DFT results

With HSE06, we obtain for AgLaO2 [R-3m, rhombohedral] a cell volume V (hexagonal axes) of 233.2 Å³ and a number of atoms in the cell of 12.
Calculations on SSeZr [P2/m, monoclinic] with PBE+D3(BJ) yield a cell volume V of 138.8 Å³, a number of formula units Z of 2 and a volume per atom of 23.14 Å³.
With MACE-MPA-0 (machine-learned potential), we obtain for BiO6Pb2Sc [P4/mmm, tetragonal] a cell volume V (Z = 1) of 149.2 Å³.
With PBEsol, we obtain for BaSrRhGe [R3m] a cell volume V (hexagonal axes) of 406.4 Å³ and a number of atoms in the cell of 12.
Calculations on D019 Ir3W with BEEF-vdW yield a cell volume V (Z = 2) of 118.7 Å³.
Calculations on shandite-type Pb2Pd3Se2 with MACE-MPA-0 (machine-learned potential) yield a cell volume V (hexagonal axes) of 465.7 Å³ and a number of formula units Z of 3.
With r²SCAN, we obtain for Ca4CeN4 [C2/m] a cell volume V of 320.6 Å³ and a number of formula units Z of 2.
With r2SCAN+U, we obtain for CaNiCoF6 [P42nm] a cell volume V (Z = 2) of 230.0 Å³.
Calculations on Li5O5Sb [C2/m, monoclinic] with PBE yield a cell volume V of 220.7 Å³ and a number of formula units Z of 2.
With SevenNet-l3i5 (machine-learned potential), we obtain for FNb2O7Sb [Cmmm, orthorhombic] a cell volume V of 275.6 Å³ and a number of atoms in the cell of 22.
With PET-OMat-S (machine-learned potential), we obtain for Cd2STe [R3m, rhombohedral] a cell volume V (hexagonal axes) of 744.2 Å³, a number of formula units Z of 6 and a volume per atom of 31.01 Å³.
With SCAN+rVV10, we obtain for CsI3V [P6_3/mmc, hexagonal] (remark: not the ground state) a cell volume V of 391.2 Å³, a number of atoms in the cell of 10 and a volume per atom of 39.12 Å³.
Calculations on CaMgGa [Pnma] with r²SCAN yield a cell volume V (12 atoms) of 292.4 Å³ and a volume per atom of 24.37 Å³.
Calculations on B2F2Li2O3 [P321, trigonal] with rev-vdW-DF2 yield a cell volume V (9 atoms) of 100.2 Å³.
Calculations on Ce3Nd4PmN8 [R-3m] with r²SCAN yield a cell volume V (hexagonal axes, Z = 3) of 801.1 Å³.
Calculations on As2Ga4NSb [Pmm2, orthorhombic] with PBEsol yield a cell volume V (Z = 1) of 163.6 Å³.
Calculations on FeMn3Ti4 [I4/mmm, tetragonal] with SevenNet-0 (machine-learned potential) yield a cell volume V of 423.3 Å³ and a number of formula units Z of 4.
With GFN1-xTB (tight binding), we obtain for Al2As5Ga2In [R3m, rhombohedral] a cell volume V (hexagonal axes, 30 atoms) of 700.2 Å³ and a volume per atom of 23.34 Å³.
With r²SCAN, we obtain for RhTa2Zn [P4/mmm, tetragonal] a cell volume V of 62.52 Å³ and a number of atoms in the cell of 4.
Calculations on Lu3N2 [R-3m] with HSE06 yield a cell volume V (hexagonal axes) of 252.0 Å³ and a number of atoms in the cell of 15.
Calculations on CdSe4Zn3 [Amm2, orthorhombic] with PW91 yield a cell volume V of 419.3 Å³, a number of formula units Z of 2 and a volume per atom of 26.21 Å³.
Calculations on Al2B2MgO7 [R-3, rhombohedral] with HSE06 yield a cell volume V (hexagonal axes, Z = 3) of 418.7 Å³.
With r²SCAN, we obtain for C4Hf4NNb [Imm2, orthorhombic] a cell volume V of 241.2 Å³ and a number of formula units Z of 2.
With r2SCAN+rVV10, we obtain for BiLi3MgTe [R3m, rhombohedral] a cell volume V (hexagonal axes) of 439.0 Å³, a number of atoms in the cell of 18 and a volume per atom of 24.39 Å³.
Calculations on C4Cr4Sc [I4/m, tetragonal] with r²SCAN yield a cell volume V of 184.7 Å³ and a number of atoms in the cell of 18.
With MACE-MPA-0 (machine-learned potential), we obtain for CrIn4 [Im-3m] a cell volume V of 251.5 Å³, a number of formula units Z of 2 and a volume per atom of 25.15 Å³.
With r2SCAN+rVV10, we obtain for CuGaHg2Se4 [I-4, tetragonal] a cell volume V of 399.4 Å³, a number of formula units Z of 2 and a volume per atom of 24.96 Å³.
With r2SCAN+U, we obtain for F5FeMn [P2_1/c, monoclinic] a cell volume V (28 atoms) of 360.4 Å³ and a volume per atom of 12.87 Å³.
With LDA, we obtain for CdSc2Zn [Fm-3m, cubic] a cell volume V of 300.8 Å³, a number of atoms in the cell of 16 and a volume per atom of 18.80 Å³.
With LDA, we obtain for BaO5RhSr2 [Immm, orthorhombic] a cell volume V of 259.2 Å³ and a number of atoms in the cell of 18.
With r²SCAN, we obtain for Ba2WAuO6 [C2/m] a cell volume V (Z = 2) of 304.4 Å³.
With r²SCAN, we obtain for strontium orthoborate [R-3c, rhombohedral] a cell volume V (hexagonal axes) of 889.7 Å³ and a number of atoms in the cell of 66.